DFT results

Within HSE06, Zn2La2SbAsO2 (No. 10) is found to have a total spin moment per formula unit of 0.00 μB.
PtNi (No. 12) was studied in AM05, where its total spin moment per formula unit equals 1.03 μB.
AlBeRh2 (No. 65) was studied in r2SCAN, where its total spin moment per formula unit equals 0.00 μB.
Within r2SCAN, Ni3AgCs2F12 (No. 166) (remark: another spin order may be lower) is found to have a total spin moment per formula unit of 3.01 μB.
Within r2SCAN+rVV10, Li2ZnGe3 (P3m1) is found to have a total spin moment per formula unit of 0.00 μB.
OsIr3PtBe3 (P4mm) was studied in PBEsol, where its total spin moment per formula unit equals 0.00 μB.
Fe2La3NaO9 (No. 158) was studied in r2SCAN+U (remark: the magnetic order is undecided), where its total spin moment per formula unit equals 0.00 μB.
RbBSe3 (P21/c) was studied in r2SCAN+rVV10, where its total spin moment per formula unit equals 0.00 μB.
Within r2SCAN+rVV10, Bi2CoTe5 (P1) (remark: the magnetic order is undecided) is found to have a total spin moment per formula unit of 0.28 μB.
Cs2Pt (Pnma) was studied in r2SCAN+rVV10, where its total spin moment per formula unit equals 0.00 μB.
Within PBEsol, InCo2Zr (No. 225) (remark: other calculations of this phase find no net moment) is found to have a total spin moment per formula unit of 1.02 μB.
Within r2SCAN, PtRb2O2 (No. 71) is found to have a total spin moment per formula unit of 0.00 μB.
Within PBE+U, ZnMn2K3F9 (No. 123) is found to have a total spin moment per formula unit of 0.00 μB.
Zn3Cu (No. 194) was studied in r2SCAN, where its total spin moment per formula unit equals 0.00 μB.
Al3Be16Co4 (No. 215) was studied in r2SCAN, where its total spin moment per formula unit equals 0.00 μB.
Within r2SCAN, Ag2Cu2Pd7Ni (No. 1) (remark: another spin order may be lower) is found to have a total spin moment per formula unit of 1.86 μB.
Within r2SCAN, perovskite AlTi3C is found to have a total spin moment per formula unit of 0.00 μB.
V4Sr8O17 (No. 44) was studied in r2SCAN (remark: another spin order may be lower), where its total spin moment per formula unit equals 2.00 μB.
Within r2SCAN+rVV10, antifluorite Na2Te is found to have a total spin moment per formula unit of 0.00 μB.
Within r2SCAN, Co4Mn3Si (No. 139) is found to have a total spin moment per formula unit of 13.00 μB.
Within optB88-vdW, CoPdNi (P3m1) (remark: another spin order may be lower) is found to have a total spin moment per formula unit of 2.73 μB.
Within HSE06, V2ZrS2Se4 (No. 12) (remark: another spin order may be lower) is found to have a total spin moment per formula unit of 2.19 μB.
MoTiRb2N4 (No. 82) was studied in PBE, where its total spin moment per formula unit equals 0.00 μB.
Ga2Sr2Si3O9 (No. 146) was studied in r2SCAN, where its total spin moment per formula unit equals 0.00 μB.
Within r2SCAN, Mg2NiRu3Sb2 (P-4m2) is found to have a total spin moment per formula unit of 0.00 μB.
Within r2SCAN, MoCsF3 (No. 221) (remark: another spin order may be lower) is found to have a total spin moment per formula unit of 4.00 μB.
Within r2SCAN, Tc2BH (No. 194) is found to have a total spin moment per formula unit of 0.00 μB.
Within r2SCAN, VAsCl (No. 156) (remark: another spin order may be lower) is found to have a total spin moment per formula unit of 0.90 μB.
Mg4La5Ca (No. 123) was studied in r2SCAN, where its total spin moment per formula unit equals 0.00 μB.
Within r2SCAN, BaK2O2 (No. 164) is found to have a total spin moment per formula unit of 0.00 μB.
Within PBE, Pa2O5 (No. 15) is found to have a total spin moment per formula unit of 0.00 μB.
Within r2SCAN+U, SrCa3V4P8O32 (No. 12) is found to have a total spin moment per formula unit of 0.00 μB.